First-principles data

Within r2SCAN+rVV10 with HSE06 band edges, the cubic ZnS(100)/Cu2ZnGeS4(001) interface is found to have a ΔE_v (ZnS relative to Cu2ZnGeS4) of -0.10 eV and a ΔE_c (ZnS relative to Cu2ZnGeS4) of 1.64 eV. Within r2SCAN+rVV10, β-MoTe2(001)/AgScO2(0001) is found to have a smallest cross-interface atomic separation of 2.61 Å and an interface dipole potential of 0.59 eV. The point defect V_Ca⁰ in monoclinic 6H-perovskite Ba3CaIr2O9 (Ca-rich) was studied in r²SCAN, where its energy of formation with atoms fixed at their unrelaxed positions equals 7.65 eV and its net moment change equals 0.0 Bohr magnetons. tetragonal Fe3Cu4Ga (P4/mmm) (using the Fe3Co4Ga cell parameters) was studied in SevenNet-0 (machine-learned potential) (remark: without LO-TO splitting), where its top zone-centre optical mode equals 246 cm^-1. Within r²SCAN, a (110)-oriented tetragonal Mn2Cu surface (I4/mmm) is found to have a work function of 4.71 eV. triclinic Ca2MgAl2Si3O12 (P1) was studied in r²SCAN, where its C24 equals 6.0 GPa, its C25 equals -0.2 GPa, its C26 equals -15.8 GPa, its C34 equals 11.4 GPa, its C35 equals -11.0 GPa and its C36 equals -2.0 GPa. Within DD-RSH-CAM, NaLiAl2Se4 (I-4) is found to have a calculated minimum direct energy gap of 4.692 eV. double perovskite Gd2MgTiO6 was studied in r²SCAN, where its number of electrons in occupied 2p states per O atom equals 5.0 and its centre of gravity of the occupied O 2p states with respect to the top of the valence band equals -1.82 eV. Within r²SCAN, rhombohedral SrHf4(AsO4)6 (R-3) is found to have a C15 of -1.6 GPa. Within r2SCAN shifted to the HSE06 gap, cubic Co5FeS8 (F-43m) is found to have a refractive index in the long-wavelength limit of 3.67, a high-frequency relative permittivity of 13.4, a n at 589 nm of 5.38, a direct absorption onset at α = 1 μm⁻¹ of 1.98 eV, a calculated onset–gap separation (E_onset − E_gap) of 0.64 eV and a direct absorption onset at α = 10 μm⁻¹ of 2.05 eV. Hf3Zr3Pt4 (Pm) was studied in r²SCAN, where its ω_p equals 2.88 eV, its rms electron group velocity at E_F equals 2.58 ×10⁵ m/s, its product of electrical resistivity ρ and carrier mean free path λ equals 16.8 ×10⁻¹⁶ Ω m², its min. plasma freq. equals 2.67 eV, its plasma frequency along the direction where it is highest equals 2.99 eV and its resistivity scaling figure of merit ρλ for the best axis equals 15.3 ×10⁻¹⁶ Ω m². Within r²SCAN, tetragonal Y2Zn2In (P4/mbm) is found to have a C11 of 120 GPa, a C12 of 26.8 GPa, a C13 of 63.6 GPa, a C33 of 81.0 GPa, a C44 of 54.9 GPa and a C66 of 45.1 GPa.